Simulation summary

Compound	Space group	Theory	ρ(300 K) [μΩ·cm]
Mo7Ge	Pm-3	DFT-PBEsol	51